First-principles data

CaNi(SO4)2 (space group C2/m) by r2SCAN+U → magnetic moment 0.00 μB per formula unit
Fe5Ir6Ga (space group Cmmm) by DFT-r2SCAN → magnetic moment 0.00 μB per formula unit
delafossite AgInO2 (space group No. 166) by r2SCAN+rVV10 → magnetic moment 0.00 μB per formula unit
N6 Ta3 Y1 (space group No. 11) by DFT-r2SCAN → magnetic moment 0.00 μB per formula unit
B3 La1 Mg1 O7 (space group No. 67) by DFT-r2SCAN → magnetic moment 0.00 μB per formula unit
Ta3MoGa2C3 (space group R3m) by r2SCAN+rVV10 → magnetic moment 0.00 μB per formula unit
NiTa2O6 (space group P42/mnm) by rVV10 (remark: in its own antiferromagnetic order) → magnetic moment 0.00 μB per formula unit
Be3 Re1 (space group No. 194) by DFT-PBE → magnetic moment 0.00 μB per formula unit